When Ni5Al3 is calculated with DFT (r2SCAN), the reaction volume change ΔV/V<sub>0</sub> (elements → compound) is -9.59 %, the formation enthalpy is -432.0 kJ/mol and the energy above competing phases is -6.80 kJ/mol.
When BiLa<sub>3</sub>O<sub>7</sub> (#63) is calculated with DFT (r2SCAN), the C<sub>V</sub>,m at 50 K is 50 J/(mol K), the C<sub>V</sub>,m at 100 K is 116 J/(mol K), the C<sub>V</sub>,m at 200 K is 196 J/(mol K), the C<sub>V</sub>,m at 298 K is 230 J/(mol K), the C<sub>V</sub>,m at 600 K is 262 J/(mol K) and the C<sub>V</sub>,m at 1000 K is 270 J/(mol K).